crystal, symmetry, functional, remark, result
Pb2SnSe2Te, I4mm, PET-MAD-S 1.6 (machine-learned potential), -, volume of the unit cell 377.3 Å³; number of atoms in the cell 12; volume per atom 31.44 Å³
aluminum indium arsenide (AlIn3As4), "P-43m, no. 215", SevenNet-0 (machine-learned potential), -, volume of the unit cell 224.3 Å³; number of formula units Z 1
TaPd intermetallic, "P4/nmm, no. 129", EAM (force field), doubtful: it relaxed to a cell whose proportions differ from the given one's by over 8%, volume of the unit cell 68.57 Å³; number of formula units Z 2; volume per atom 17.14 Å³
Ag5AuSn2, Amm2, SevenNet-0 (machine-learned potential), -, cell volume 313.8 Å³; number of formula units Z 2
As3 Ga3 In1 N1, "Pmm2, no. 25", DFT (r2SCAN), -, unit-cell volume (Z = 1) 164.9 Å³
Ge5 Pb4 Si1, "Cm, no. 8", DFT (LDA), -, conventional cell volume (20 atoms) 540.9 Å³
TlF, I41/amd, rev-vdW-DF2, -, cell volume V (Z = 8) 370.1 Å³
Mg4CuAg3Al4 intermetallic, "P2/m, no. 10", r²SCAN+rVV10, -, volume of the conventional unit cell (Z = 1) 207.5 Å³; volume per atom 17.29 Å³
lead mercury gold sulfide (PbHgAu4S4), "C2, no. 5", optB86b-vdW, -, conventional cell volume (20 atoms) 467.4 Å³
NbZrZn2 intermetallic, "Cmm2, no. 35", DFT (PBEsol), -, cell volume V 132.1 Å³; number of atoms in the cell 8
Ni2AgAuSe8, C2/m, DFT (PBEsol), -, cell volume V (24 atoms) 468.0 Å³
lanthanum iron aluminum oxide (La2FeAlO6), "P4/mmm, no. 123", MACE-MPA-0 (machine-learned potential), -, conventional cell volume (10 atoms) 116.7 Å³
As2 Bi1 O8 Y1, "I-4m2, no. 119", DFT (r2SCAN), -, conventional cell volume (24 atoms) 328.1 Å³
C1 Ge1 Si2, "P3m1, no. 156", LAK, -, cell volume V 126.1 Å³; number of atoms in the cell 8
barium lead titanium oxide (Ba3PbTi4O12), "I4mm, no. 107", MACE-MPA-0 (machine-learned potential), -, cell volume 541.4 Å³; number of atoms in the cell 40
TaNbW2Co8 intermetallic, "P3m1, no. 156", PET-OMat-S (machine-learned potential), -, volume of the unit cell 148.0 Å³; number of formula units Z 1